Simulation summary

[LDA] TaTl3Te4 (space group I-43m, No. 217): unit cell volume (Z = 2) = 529.0 Å³
[r2SCAN+U] Cr2Ni2Ge2O9 (space group P-3c1, No. 165): cell volume = 286.8 Å³, number of formula units Z = 2
[MACE-MPA-0 (machine-learned potential)] Zn2PdNi3La4 (space group Cm, No. 8): unit cell volume (20 atoms) = 427.8 Å³
[PBEsol] CuLi2NaS2 (space group P-6m2, No. 187): unit cell volume (Z = 1) = 90.87 Å³
[LDA] W3Te (space group Pm-3n, No. 223): unit cell volume (8 atoms) = 132.5 Å³
[r2SCAN] BiScBa2O2Te3 (space group Cm, No. 8): unit-cell volume (18 atoms) = 522.6 Å³
[HSE06] Ru2ZrGe (space group Fm-3m): unit cell volume = 240.5 Å³, number of formula units Z = 4
[r2SCAN+rVV10] CaHgC4 (space group Fmmm): unit-cell volume = 678.2 Å³, number of formula units Z = 8, volume per atom = 14.13 Å³
[PBE+D3(BJ)] MgCuO2 (space group P-6m2, No. 187): unit cell volume (Z = 1) = 43.64 Å³, volume per atom = 10.91 Å³
[PBEsol] gamma-trititanium pentoxide: unit-cell volume = 334.9 Å³, number of atoms in the cell = 32, volume per atom = 10.47 Å³
[PBEsol] Ni2CuAl4 (space group Amm2): unit cell volume = 182.8 Å³, number of atoms in the cell = 14
[PBE+U] FeInHg4O7 (space group P63/mmc, No. 194): volume of the unit cell (26 atoms) = 411.8 Å³
[PET-OMat-S (machine-learned potential)] CrHf5N6 (space group C2/m, No. 12) (remark: not the ground state): unit cell volume = 269.8 Å³, number of atoms in the cell = 24
[r2SCAN] Cd2Ba (space group P63/mmc, No. 194): unit-cell volume = 360.2 Å³, number of formula units Z = 4, volume per atom = 30.02 Å³
[r2SCAN+rVV10] TlFrCl3 (space group R-3, No. 148): conventional cell volume (hexagonal axes) = 1021 Å³, number of formula units Z = 6
[r2SCAN] BaPd2Sn2 (space group P4/nmm): cell volume (10 atoms) = 245.4 Å³, volume per atom = 24.54 Å³